PS2 (space group P21) / r2SCAN+rVV10 / modulus of rigidity 9.1 GPa / Young's modulus of elasticity 22.7 GPa / Poisson ratio 0.24 / volumetric mass density 2.37 g cm⁻³ / bulk modulus under hydrostatic loading 14.7 GPa / universal elastic anisotropy (A_U) 2.2
trigonal Ru5RhCa24O36 (space group P-3, No. 147) / r²SCAN / modulus of rigidity 60 GPa / Young's modulus of elasticity 155 GPa
tetragonal IrNiMg4 (space group P4/mmm, No. 123) / r²SCAN / modulus of rigidity 47.9 GPa / Young's modulus of elasticity 117 GPa / Poisson ratio 0.22 / volumetric mass density 5.79 g cm⁻³ / bulk modulus under hydrostatic loading 64.8 GPa / universal elastic anisotropy (A_U) 1.9
Y4GeS3 (space group R-3m) / GGA-PBEsol / modulus of rigidity 50 GPa / Young's modulus of elasticity 127 GPa
tetragonal Zn4Au3MgLa2 (space group P-4m2, No. 115) / r²SCAN / modulus of rigidity 20.7 GPa / Young's modulus of elasticity 57.4 GPa / Poisson ratio 0.38 / volumetric mass density 9.17 g cm⁻³ / bulk modulus under hydrostatic loading 82.2 GPa / universal elastic anisotropy (A_U) 1.1
Na2UW2O10 (space group P-1) / r²SCAN / modulus of rigidity 34.5 GPa / Young's modulus of elasticity 87.0 GPa / Poisson ratio 0.26 / volumetric mass density 6.60 g cm⁻³ / bulk modulus under hydrostatic loading 45.9 GPa / universal elastic anisotropy (A_U) 1.9
cubic InZnNi2 (space group Fm-3m, No. 225) / r²SCAN / modulus of rigidity 32.8 GPa / Young's modulus of elasticity 91.7 GPa / Poisson ratio 0.40 / volumetric mass density 9.24 g cm⁻³ / bulk modulus under hydrostatic loading 151 GPa / universal elastic anisotropy (A_U) 11
orthorhombic Ti2HfN2 (space group Immm, No. 71) / r2SCAN+rVV10 / modulus of rigidity 144 GPa / Young's modulus of elasticity 354 GPa
rhombohedral ScGdO2 (space group R-3m, No. 166) / r²SCAN / modulus of rigidity 103 GPa / Young's modulus of elasticity 252 GPa
monoclinic Ti3Mn5O16 (space group Cm, No. 8) / r2SCAN+U / modulus of rigidity 82.9 GPa / Young's modulus of elasticity 209 GPa / Poisson ratio 0.26 / volumetric mass density 4.42 g cm⁻³ / bulk modulus under hydrostatic loading 143 GPa / universal elastic anisotropy (A_U) 0.21
CaCu5-type LaCu5 (space group P6/mmm) / r²SCAN / modulus of rigidity 30.8 GPa / Young's modulus of elasticity 84.3 GPa / Poisson ratio 0.37 / volumetric mass density 8.13 g cm⁻³ / bulk modulus under hydrostatic loading 108 GPa / universal elastic anisotropy (A_U) 0.01
trigonal ZrTlTe2 (space group P-3m1, No. 164) / r²SCAN / modulus of rigidity 21 GPa / Young's modulus of elasticity 53 GPa
Ca2Sc2Sb2O (space group I4/mmm) / r²SCAN / modulus of rigidity 36.9 GPa / Young's modulus of elasticity 93.6 GPa / Poisson ratio 0.27 / volumetric mass density 4.48 g cm⁻³ / bulk modulus under hydrostatic loading 66.0 GPa / universal elastic anisotropy (A_U) 0.12
HoOsB4 (space group Pbam) / r²SCAN / modulus of rigidity 196 GPa / Young's modulus of elasticity 467 GPa / Poisson ratio 0.19 / volumetric mass density 10.9 g cm⁻³ / bulk modulus under hydrostatic loading 249 GPa / universal elastic anisotropy (A_U) 0.05
tetragonal Bi2DyO4I (space group P4/mmm, No. 123) / r²SCAN / modulus of rigidity 42.0 GPa / Young's modulus of elasticity 106 GPa / Poisson ratio 0.26 / volumetric mass density 8.67 g cm⁻³ / bulk modulus under hydrostatic loading 66.7 GPa / universal elastic anisotropy (A_U) 1.3
orthorhombic SrRbBr3 (space group Cmcm, No. 63) / r²SCAN / modulus of rigidity 8 GPa / Young's modulus of elasticity 20 GPa
monoclinic TaTi2YO8 (space group C2/m, No. 12) / r²SCAN / modulus of rigidity 83.2 GPa / Young's modulus of elasticity 210 GPa / Poisson ratio 0.26 / volumetric mass density 5.73 g cm⁻³ / bulk modulus under hydrostatic loading 133 GPa / universal elastic anisotropy (A_U) 2.1
orthorhombic Sn2Mg2Sc (space group Cmcm, No. 63) / r²SCAN / modulus of rigidity 38.4 GPa / Young's modulus of elasticity 94.5 GPa / Poisson ratio 0.23 / volumetric mass density 4.83 g cm⁻³ / bulk modulus under hydrostatic loading 57.9 GPa / universal elastic anisotropy (A_U) 0.21
tetragonal Al7AuSr6O16 (space group I-42d, No. 122) / r²SCAN / modulus of rigidity 52 GPa / Young's modulus of elasticity 134 GPa
orthorhombic Ga2Y3Ge2 (space group Immm, No. 71) / r²SCAN / modulus of rigidity 62 GPa / Young's modulus of elasticity 149 GPa
double perovskite strontium copper tellurate / r2SCAN+U+rVV10 / modulus of rigidity 57 GPa / Young's modulus of elasticity 152 GPa
hexagonal Cu2Rh3Sb (space group P-62m, No. 189) / r2SCAN+rVV10 / modulus of rigidity 85 GPa / Young's modulus of elasticity 224 GPa
orthorhombic Pd4SrAs2 (space group Cmmm, No. 65) / r²SCAN / modulus of rigidity 29.4 GPa / Young's modulus of elasticity 78.9 GPa / Poisson ratio 0.34 / volumetric mass density 8.45 g cm⁻³ / bulk modulus under hydrostatic loading 82.6 GPa / universal elastic anisotropy (A_U) 3.6
hexagonal GaY6Sb2 (space group P-62m, No. 189) / r2SCAN+rVV10 / modulus of rigidity 35.6 GPa / Young's modulus of elasticity 90.3 GPa / Poisson ratio 0.27 / volumetric mass density 5.65 g cm⁻³ / bulk modulus under hydrostatic loading 64.3 GPa / universal elastic anisotropy (A_U) 0.26